formula & space group & functional & hole effective mass in the heaviest direction [m_e] & energy separation between the highest and second-highest valence bands at the VBM k-point [eV] & smallest vertical gap to the next band up among states near the conduction band edge [eV] & minimum splitting between the top two valence bands near the VBM [eV] & abs(Ec↑ − Ec↓) [eV] & absolute VBM offset between spin channels [eV] \\
\hline
β-Si3N4 & P63/m & DFT-r2SCAN & 1.85 & 1.17 & 0.20 & 0.52 & 0.00 & 0.00 \\
K2NiF4-type barium orthoplumbate & - & DFT-r2SCAN & 2.17 & 0.05 & 2.87 & 0.00 & 0.00 & 0.00 \\